Simulation summary

Crystal; Symmetry; Method; Result
Ni3Ga4; Cmmm; a learned potential, quasi-harmonic to first order, on a structure that the potential relaxed and DFT didn't; "average linear thermal expansion coefficient at 300 K (machine-learning potential) 14.5 ppm/°C; thermodynamic Grüneisen parameter at 300 K computed with a machine-learned interatomic potential 2.08; αV KT (300 K, ML potential) 6.12 MPa/K; a-axis CTE at 300 K (MLIP) 14.0 ppm/°C; linear thermal expansion coefficient along the b axis at 300 K from a machine-learned potential 10.7 ppm/°C; coefficient of linear thermal expansion parallel to c at 300 K (machine learning force field) 19.0 ppm/°C"
AgBe3AlO5; R3m; PET-OMAD, quasi-harmonic to first order (on a structure that the potential relaxed and DFT didn't); "average linear thermal expansion coefficient at 300 K (machine-learning potential) 7.7 ppm/°C; average linear CTE (300–1000 K, MLIP) 10.6 ppm/°C; thermodynamic Grüneisen parameter at 300 K computed with a machine-learned interatomic potential 1.42; a-axis CTE at 300 K (MLIP) 9.4 ppm/°C; linear thermal expansion coefficient along the b axis at 300 K from a machine-learned potential 9.4 ppm/°C; coefficient of linear thermal expansion parallel to c at 300 K (machine learning force field) 4.5 ppm/°C"
NaHoIn6; P4/mmm; a learned potential, quasi-harmonic to first order, on a structure that the potential relaxed and DFT didn't; "average linear thermal expansion coefficient at 300 K (machine-learning potential) 25.8 ppm/°C; thermodynamic Grüneisen parameter at 300 K computed with a machine-learned interatomic potential 2.18; αV KT (300 K, ML potential) 3.67 MPa/K; a-axis CTE at 300 K (MLIP) 26.2 ppm/°C; linear thermal expansion coefficient along the b axis at 300 K from a machine-learned potential 26.2 ppm/°C; coefficient of linear thermal expansion parallel to c at 300 K (machine learning force field) 25.2 ppm/°C"
Mg2Pd5CdBi2; R3m; a learned potential, quasi-harmonic to first order, on a structure that the potential relaxed and DFT didn't; "average linear thermal expansion coefficient at 300 K (machine-learning potential) 19.3 ppm/°C; thermodynamic Grüneisen parameter at 300 K computed with a machine-learned interatomic potential 2.82; αV KT (300 K, ML potential) 6.48 MPa/K; a-axis CTE at 300 K (MLIP) 18.4 ppm/°C; linear thermal expansion coefficient along the b axis at 300 K from a machine-learned potential 18.4 ppm/°C; coefficient of linear thermal expansion parallel to c at 300 K (machine learning force field) 21.2 ppm/°C"
Na2ZnGeSe4; I-42m; PET-OMAD, quasi-harmonic to first order (on a structure that the potential relaxed and DFT didn't); "average linear thermal expansion coefficient at 300 K (machine-learning potential) 29.0 ppm/°C; thermodynamic Grüneisen parameter at 300 K computed with a machine-learned interatomic potential 1.39; a-axis CTE at 300 K (MLIP) 31.9 ppm/°C; linear thermal expansion coefficient along the b axis at 300 K from a machine-learned potential 31.9 ppm/°C; coefficient of linear thermal expansion parallel to c at 300 K (machine learning force field) 23.1 ppm/°C"
Cu3ZnP2; Pn-3m; a learned potential, quasi-harmonic to first order, on a structure that the potential relaxed and DFT didn't; "average linear thermal expansion coefficient at 300 K (machine-learning potential) 15.4 ppm/°C; average linear CTE (300–1000 K, MLIP) 16.2 ppm/°C; thermodynamic Grüneisen parameter at 300 K computed with a machine-learned interatomic potential 1.95; αV KT (300 K, ML potential) 5.23 MPa/K; a-axis CTE at 300 K (MLIP) 15.4 ppm/°C; linear thermal expansion coefficient along the b axis at 300 K from a machine-learned potential 15.4 ppm/°C"
ThRe2Si2; Imma; PET-OMat, quasi-harmonic to first order (on a structure that the potential relaxed and DFT didn't); "average linear thermal expansion coefficient at 300 K (machine-learning potential) 6.5 ppm/°C; average linear CTE (300–1000 K, MLIP) 7.0 ppm/°C; thermodynamic Grüneisen parameter at 300 K computed with a machine-learned interatomic potential 1.47; a-axis CTE at 300 K (MLIP) 5.7 ppm/°C; linear thermal expansion coefficient along the b axis at 300 K from a machine-learned potential 6.6 ppm/°C; coefficient of linear thermal expansion parallel to c at 300 K (machine learning force field) 7.4 ppm/°C"
Li2Ti2CO2; R-3m; PET-OMAD, quasi-harmonic to first order (on a structure that the potential relaxed and DFT didn't); "average linear thermal expansion coefficient at 300 K (machine-learning potential) 12.3 ppm/°C; a-axis CTE at 300 K (MLIP) 9.7 ppm/°C; linear thermal expansion coefficient along the b axis at 300 K from a machine-learned potential 9.7 ppm/°C; coefficient of linear thermal expansion parallel to c at 300 K (machine learning force field) 17.6 ppm/°C"